First-principles data

* V2C (P-3m1): r²SCAN energy above hull (E_hull) 12 meV atom⁻¹, cohesive energy 6.21 eV per atom, density of states at the Fermi level 0.35 per eV per atom, unenhanced Sommerfeld coefficient γ 2.49 mJ/(mol K²), density 5.86 g/cm3 [experiment: density = 5.75 g/cm³ (Mo2C type, x-ray); VC0.5 (alloy, orthorhombic, Pbcn): Sommerfeld coefficient = 2.27 mJ/(mol K²)]
* intermetallic BaAlSn3 (Cmcm): r²SCAN energy above hull (E_hull) 42 meV atom⁻¹, cohesive energy 3.46 eV per atom, density of states at the Fermi level 0.34 per eV per atom, unenhanced Sommerfeld coefficient γ 4.05 mJ/(mol K²), density 5.80 g/cm3, formation energy per atom including spin-orbit coupling -0.376 eV per atom
* intermetallic NbV6Mo (Amm2): r²SCAN energy above hull (E_hull) 60 meV atom⁻¹, cohesive energy 5.02 eV per atom, density of states at the Fermi level 1.30 per eV per atom, unenhanced Sommerfeld coefficient γ 24.40 mJ/(mol K²), density 7.16 g/cm3
* CaFeGe (P4/nmm): r²SCAN energy above hull (E_hull) 99 meV atom⁻¹, cohesive energy 3.95 eV per atom, density of states at the Fermi level 0.017 per eV per atom, unenhanced Sommerfeld coefficient γ 0.12 mJ/(mol K²), density 4.65 g/cm3